Calculated properties

Formula; Space group; Case; Theory; Remark; Result
clausthalite (PbSe); -; missing Se atom (VSe); r2SCAN+rVV10 with HSE06 band edges; further charges may be stable; "unpaired electrons (charge +2) 0.00; unpaired electrons (charge +1) 1; unpaired electrons (charge 0) 0.00"
CrVO4-type InPO₄; Cmcm; S incorporated on the O sublattice (SO), at (x, y, z) = (0.24, 0.47, 0.25), Wyckoff 8g; r2SCAN with HSE06 band edges; -; "unpaired electrons (charge +1) 1; unpaired electrons (charge 0) 0.00"
La₂Hf₂O₇ pyrochlore; -; interstitial O (Oᵢ); r2SCAN with HSE06 band edges; further charges may be stable; "unpaired electrons (charge +1) 1; unpaired electrons (charge 0) 0.00; unpaired electrons (charge -2) 0.00"
Bi₂Si₂O₇; C2/m; Pb incorporated on the Bi sublattice (PbBi); r2SCAN with HSE06 band edges; -; "unpaired electrons (charge +1) 0.00; unpaired electrons (charge 0) 1; unpaired electrons (charge -1) 0.00"